DFT results

Task: estimate the MACE-MPA-0 (machine-learned potential) result for cubic Sn<sub>3</sub>Y.
Answer: lowest ω<sub>opt</sub>(Γ) (< 0 if imaginary) 62.76 cm⁻¹

Q: What does r²SCAN give for Al<sub>3</sub>AuNi<sub>2</sub> (No. 123)?
A: The modulus of elasticity in shear is 58.2 GPa, the E-modulus is 156 GPa, the Poisson's ratio is 0.34, the theoretical density is 8.31 g/cc, the bulk modulus is 163 GPa and the universal anisotropy is 1.8.

Q: What does r2SCAN+rVV10 give for C<sub>10</sub>H<sub>26</sub>O<sub>6</sub>P<sub>2</sub>Sn (No. 2)?
A: The energy above the ground-state hull is 101 meV atom⁻¹, the cohesive energy per atom is 4.20 eV atom⁻¹, the theoretical density is 1.73 g/cc and the formation energy with SOC is -0.519 eV atom⁻¹.

Task: estimate the r2SCAN+U result for Ti<sub>5</sub>Cr<sub>5</sub>La<sub>8</sub>Ca<sub>2</sub>O<sub>30</sub> (No. 2).
Answer: effective mass of holes at 10° to the a-axis 2.9 m0 and hole effective mass at 11° from the normal to the ac plane 6.5 m0

Q: What does r²SCAN give for OsCrKO<sub>6</sub> (No. 149)?
A: The K/μ is 2.19, the longitudinal wave speed c<sub>L</sub> is 4.38 km s⁻¹, the transverse elastic wave velocity v<sub>t</sub> is 2.34 km s⁻¹, the mean acoustic wave velocity is 2.61 km s⁻¹, the T<sub>D</sub> is 317 K and the κ<sub>ph</sub>,min is 0.84 W m⁻¹ K⁻¹.

Task: estimate the r²SCAN result for BiY<sub>4</sub>SeS<sub>2</sub> (No. 10).
Answer: Y 4d projected DOS at the Fermi level (states/eV per Y atom) 0.56, Bi 6s projected DOS at the Fermi level (states/eV per Bi atom) 0.004, Bi 6p projected DOS at the Fermi level (states/eV per Bi atom) 0.15, Se 4p projected DOS at the Fermi level (states/eV per Se atom) 0.061 and S 3p projected DOS at the Fermi level (states/eV per S atom) 0.045

Task: estimate the r²SCAN result for ZnCaP (No. 12).
Answer: electron effective mass in a direction tilted 19 degrees from the c axis 0.96 m0, m<sub>e</sub>* along b 1.0 m0 and electron effective mass at 19° from the normal to the bc plane 1.8 m0

Q: What does r2SCAN+rVV10 give for C<sub>18</sub>H<sub>20</sub>B<sub>2</sub>F<sub>6</sub>MnN<sub>12</sub>Sb (No. 2)?
A: The electron DOS effective mass is 4.0 m0, the effective density of states at the conduction band edge at 300 K is 2e+20 per cm³, the E(next same-spin CB) − E(lowest CB) is 0.01 eV, the energy distance to the bottom of the conduction band of opposite spin is 1.45 eV, the hole DOS mass m<sub>dh</sub> is 16 m0 and the hole effective density of states (Nv) at 300 K is 1.6e+21 per cm³.

Task: estimate the r²SCAN result for Sn<sub>3</sub>CaBa<sub>4</sub>O<sub>12</sub> (No. 229) (remark: metallic, and in good metals electrons carry most of the heat).
Answer: K/μ 1.96, longitudinal wave speed c<sub>L</sub> 5.73 km s⁻¹, transverse elastic wave velocity v<sub>t</sub> 3.16 km s⁻¹, mean acoustic wave velocity 3.52 km s⁻¹, T<sub>D</sub> 425 K and κ<sub>ph</sub>,min 1.1 W m⁻¹ K⁻¹

Q: What does HSE06+D3 give for Ta<sub>2</sub>O<sub>5</sub> (No. 2) (lattice parameters set to V<sub>2</sub>O<sub>5</sub> values) (remark: doubtful)?
A: The harmonic mean of the directional hole effective masses is 1.837 m0.

Task: estimate the r2SCAN+U result for Pu<sub>4</sub>YO<sub>10</sub> (No. 87).
Answer: total magnetic moment per atom 1.00 μB per atom

Task: estimate the r²SCAN result for a (102) slab of CoSi<sub>3</sub>P<sub>3</sub> (No. 4) (Si termination above P, from the bulk band edges).
Answer: CBM depth below vacuum 4.40 eV

Q: What does r²SCAN give for Ta<sub>3</sub>C<sub>2</sub> (No. 166)?
A: The plasma frequency along the a axis is 4.6 eV and the c-axis plasma frequency is 6.6 eV.

Task: estimate the PET-MAD-S 1.6 (machine-learned potential) result for Bi<sub>2</sub>Cd<sub>2</sub>Sr (No. 164).
Answer: lowest ω<sub>opt</sub>(Γ) (< 0 if imaginary) 36.06 cm⁻¹

Q: What does r²SCAN give for AuMn<sub>3</sub>Ti<sub>4</sub> (No. 123)?
A: The lightness in the CIE L*a*b* color space is 79, the a* (CIELAB colour) is -2, the b* (CIELAB color) is 2 and the CIE 1976 a,b chroma is 3.

Q: What does r2SCAN+rVV10 give for Ba<sub>3</sub>B<sub>2</sub>S<sub>6</sub> (No. 15)?
A: The B<sub>0</sub> is 36 GPa.

Task: estimate the HSE06 + spin-orbit coupling result for mobile holes (h⁺) in Sr<sub>2</sub>Sb (No. 139).
Answer: peak thermoelectric power factor per relaxation time at 300 K 4.2 ×10¹⁰ W/(m K² s), peak thermoelectric power factor per relaxation time at 600 K 2.9 ×10¹⁰ W/(m K² s) and peak thermoelectric power factor per relaxation time at 900 K 2.9 ×10¹⁰ W/(m K² s)

Q: What does r2SCAN with HSE06 band edges give for a Cr electrode on a-HfO<sub>2</sub> (remark: a learned potential made the glass; doubtful)?
A: The hole injection barrier is 3.992 eV.

Q: What does r2SCAN+D3(BJ) give for GaPSe4 (P-42c) (at 1.5 GPa)?
A: The lowest ω<sub>opt</sub>(Γ) (< 0 if imaginary) is 52.96 cm⁻¹.

Q: What does r2SCAN+rVV10 give for C<sub>22</sub>H<sub>10</sub>O<sub>4</sub> (No. 2)?
A: The Bader partial charge averaged over C sites is 0.16 e, the Bader partial charge averaged over H sites is 0.10 e and the Bader partial charge averaged over O sites is -1.17 e.

Task: estimate the AMSET without the carriers' screening of phonons (r2SCAN's bands fitted to HSE06's, with spin-orbit coupling) result for Ga<sub>2</sub>ZnGeN<sub>4</sub> (No. 121).
Answer: AMSET-calculated hole mobility μ<sub>h</sub> at 600 K 14 cm² V⁻¹ s⁻¹, AMSET power factor S²σ at optimal hole doping at 600 K 17.6 μW/(cm K²), S (AMSET, p = 10¹⁹ cm⁻³, T = 600 K) 475 uV/K, dimensionless figure of merit at 600 K, optimized over hole concentration, for an assumed phonon thermal conductivity 0.66, AMSET-calculated p-type mobility at 600 K along the axis with the second-highest mobility 14 cm² V⁻¹ s⁻¹ and inverse hole lifetime due to polar phonons in the impurity-free crystal at 600 K 114.7 per ps

Task: estimate the r2SCAN+rVV10 result for C<sub>20</sub>H<sub>10</sub>N<sub>4</sub>O<sub>4</sub> (No. 64).
Answer: electron DOS effective mass 3.7 m0, effective density of states at the conduction band edge at 300 K 1.8e+20 per cm³, energy difference between the first and second conduction bands 0.14 eV, effective mass of a hole (m*<sub>h</sub>) 13 m0, hole DOS mass m<sub>dh</sub> 9.0 m0 and hole effective density of states (Nv) at 300 K 6.8e+20 per cm³

Task: estimate the r2SCAN+U result for LiPbWF8 (I-4).
Answer: electron effective mass m* 3.20 m0

Q: What does r²SCAN give for Mg5Sn2Ge2 (Cmce)?
A: The ε″ (interband, 3 eV) is 21 and the ε″ (interband, 5 eV) is 4.4.